ordered W0.625Mo0.375 (No. 155) was studied in EAM (force field), where its shear modulus (Hill average) equals 127.3 GPa, its Young's modulus (Hill average) equals 331.5 GPa, its elastic constant C11 equals 441.6 GPa, its elastic constant C12 equals 188.7 GPa, its elastic constant C13 equals 209.1 GPa and its elastic constant C33 equals 417.6 GPa.